r2SCAN meta-GGA run on NbPd9Bi2 in P4/mmm finished: states at Fermi level with spin-orbit coupling = 0.50 per eV per atom
r2SCAN+SOC run on MgIn2Se2S2 in R-3m, holes finished: highest power factor over relaxation time (300 K) = 16 ×10¹⁰ W/(m K² s), highest power factor over relaxation time (600 K) = 33 ×10¹⁰ W/(m K² s), highest power factor over relaxation time (900 K) = 45 ×10¹⁰ W/(m K² s)
r2SCAN meta-GGA run on Ca₂NF in R-3m finished: volume = 15.3 Å³/atom
r2SCAN meta-GGA run on CuNa₂F₄ in P2₁/c finished: energy above hull = 13 meV/atom, cohesive energy = 3.87 eV/atom, density = 3.49 g/cm³
r2SCAN meta-GGA run on Au₁₂AgMg₃ in P4/mmm finished: states at the Fermi level = 0.28 per eV per atom
PBEsol with the coupling to phonons run on La3ZnO in Imma finished: Sommerfeld coefficient γ = 9.53 mJ/(mol K²)
r2SCAN meta-GGA run on In₄NiLa in Cmcm finished: states at the Fermi level = 0.37 per eV per atom
r2SCAN meta-GGA run on Ti3PdO in Cmcm finished: reflectance (450 nm) = 52 %, reflectance (550 nm) = 57 %, reflectance (633 nm) = 61 %, reflectance (650 nm) = 61 %